Simulation summary

crystal & symmetry & functional & magnetic moment per formula unit [μB] \\
\hline
LiTlMgTe2 & P42/mmc & r2SCAN & 0.00 \\